According to r²SCAN + spin-orbit coupling, Mn2Ta2O7 (C2/m) has a magnetic anisotropy energy density of 0.27 MJ/m³ and a magnetic anisotropy ΔE of 0.13 meV per magnetic atom.

According to r2SCAN, Pd4AuSn (C2/m) has an interband part of Im ε(ω) at a photon energy of 0.5 eV of 52, an interband part of Im ε(ω) at a photon energy of 0.75 eV of 44, an interband part of Im ε(ω) at a photon energy of 1 eV of 33, an interband part of Im ε(ω) at a photon energy of 1.25 eV of 26, an interband part of Im ε(ω) at a photon energy of 1.5 eV of 22 and an interband part of Im ε(ω) at a photon energy of 2 eV of 15.